Computed values

cubic Zr₄Pt₂N [Fd3̄m, cubic]
functional: r²SCAN
400–700 nm absorption cross section per volume of a sphere in water in the small-particle limit: 14 μm²/μm³
700–1350 nm absorption cross section per volume of a sphere in water in the small-particle limit: 5.4 μm²/μm³

monoclinic KHg₂F₆ [C2/m, monoclinic]
functional: r2SCAN+rVV10
400–700 nm absorption cross section per volume of a sphere in water in the small-particle limit: 4.9 μm²/μm³
700–1350 nm absorption cross section per volume of a sphere in water in the small-particle limit: 19 μm²/μm³

CaNiPd [Imma]
functional: r²SCAN
400–700 nm absorption cross section per volume of a sphere in water in the small-particle limit: 21 μm²/μm³
700–1350 nm absorption cross section per volume of a sphere in water in the small-particle limit: 5.2 μm²/μm³

monoclinic CuAu₈In₂ [C2/m, monoclinic]
functional: r²SCAN
400–700 nm absorption cross section per volume of a sphere in water in the small-particle limit: 23 μm²/μm³
700–1350 nm absorption cross section per volume of a sphere in water in the small-particle limit: 2.1 μm²/μm³

BaRh2As2 [C2/c]
functional: r²SCAN
400–700 nm absorption cross section per volume of a sphere in water in the small-particle limit: 21 μm²/μm³
700–1350 nm absorption cross section per volume of a sphere in water in the small-particle limit: 6.5 μm²/μm³

Ba2Sc2Sb2S [I4/mmm]
functional: r2SCAN+rVV10
400–700 nm absorption cross section per volume of a sphere in water in the small-particle limit: 13 μm²/μm³
700–1350 nm absorption cross section per volume of a sphere in water in the small-particle limit: 8.6 μm²/μm³

hexagonal V₄AuGeC₂ [P6̄m2, hexagonal]
functional: r²SCAN
400–700 nm absorption cross section per volume of a sphere in water in the small-particle limit: 16 μm²/μm³
700–1350 nm absorption cross section per volume of a sphere in water in the small-particle limit: 4.1 μm²/μm³

Ba2CuSn3 [Fmmm]
functional: r²SCAN
400–700 nm absorption cross section per volume of a sphere in water in the small-particle limit: 14 μm²/μm³
700–1350 nm absorption cross section per volume of a sphere in water in the small-particle limit: 4.4 μm²/μm³